Simulation summary

According to PBE, InPd₂Sb (#187) has a cell volume V of 83.06 Å³, a number of atoms in the cell of 4 and a volume per atom of 20.76 Å³. At the PBEsol level, AgCuIn₂Se₂Te₂ (#5) shows a cell volume V of 453.7 Å³ and a number of atoms in the cell of 16. At the PBEsol level, Sr₂ZnSn₂OS₆ (#113) shows a cell volume V of 581.0 Å³ and a number of atoms in the cell of 24. At the r2SCAN level, AgSn3 (Pm-3m) shows a cell volume V of 99.03 Å³ and a number of atoms in the cell of 4. At the r2SCAN level, Cs₅CuAs₂ (#166) shows a cell volume V (hexagonal axes) of 938.4 Å³ and a number of formula units Z of 3. At the PBEsol level, Cd₄ZnSe₂Te₃ (#44) shows a cell volume V (20 atoms) of 609.6 Å³ and a volume per atom of 30.48 Å³. According to mBEEF, TiNi₂Pd (#123) has a cell volume V (4 atoms) of 49.79 Å³. According to r2SCAN+D3(BJ), InPTe (C2/m) has a cell volume V (Z = 4) of 344.6 Å³. According to r2SCAN, BaRuTe (#187) has a cell volume V of 87.15 Å³ and a number of atoms in the cell of 3. At the r2SCAN level, transjordanite (dinickel phosphide) shows a cell volume V of 98.01 Å³ and a number of formula units Z of 3. At the MACE-MPA-0 (machine-learned potential) level, Sr₂GaSi (#5) shows a cell volume V (8 atoms) of 235.4 Å³. According to LAK, B2 AlIr (Pm-3m) has a cell volume V of 27.06 Å³ and a number of atoms in the cell of 2. According to r2SCAN, NaY2ScAl2Hf2O12 (I-42d) has a cell volume V of 1990 Å³ and a number of atoms in the cell of 160. According to r2SCAN+D3(BJ)+SOC, NbRuN₂ (#26) has a cell volume V (Z = 2) of 93.49 Å³. According to SevenNet-0 (machine-learned potential), Cu2Sc2SO3 (Cm) has a cell volume V (16 atoms) of 221.9 Å³. At the HSE06 level, Pb₅S₃Se₂ (#139) shows a cell volume V (20 atoms) of 554.5 Å³. According to r2SCAN, CaTi₃Bi₄ (#69) has a cell volume V (64 atoms) of 1561 Å³ and a volume per atom of 24.39 Å³. According to PBEsol, Hf₃B₄ (#71) has a cell volume V (Z = 2) of 159.6 Å³. At the r2SCAN level, Sr-åkermanite (strontium magnesium disilicate) shows a cell volume V (24 atoms) of 331.4 Å³. At the SevenNet-l3i5 (machine-learned potential) level, K3Na2AgTe3 (Amm2) shows a cell volume V (Z = 2) of 595.7 Å³ and a volume per atom of 33.09 Å³. According to r2SCAN, Al₅N₂PAs₂ (#44) has a cell volume V of 328.5 Å³, a number of atoms in the cell of 20 and a volume per atom of 16.42 Å³. According to r2SCAN, Rh3F4 (P-1) has a cell volume V (Z = 10) of 854.7 Å³ and a volume per atom of 12.21 Å³. According to r2SCAN0, Ca2CuO3 (Immm) has a cell volume V (Z = 2) of 147.5 Å³. According to r2SCAN, CaCu₂O₄ (#88) has a cell volume V (28 atoms) of 308.0 Å³.